At the DFT-r2SCAN level, HfTa3C4 (space group Pm-3m) shows a constant-volume heat capacity at 50 K of 32.8 J/(mol K), a constant-volume heat capacity at 100 K of 72.8 J/(mol K), a constant-volume heat capacity at 200 K of 117.6 J/(mol K), a constant-volume heat capacity at 298 K of 148.0 J/(mol K), a constant-volume heat capacity at 600 K of 183.2 J/(mol K) and a constant-volume heat capacity at 1000 K of 193.6 J/(mol K).

At the DFT-r2SCAN level, TbNi4Si (space group Cmmm) shows a constant-volume heat capacity at 50 K of 32.4 J/(mol K), a constant-volume heat capacity at 100 K of 82.8 J/(mol K), a constant-volume heat capacity at 200 K of 124.8 J/(mol K), a constant-volume heat capacity at 298 K of 137.4 J/(mol K), a constant-volume heat capacity at 600 K of 146.4 J/(mol K) and a constant-volume heat capacity at 1000 K of 148.2 J/(mol K).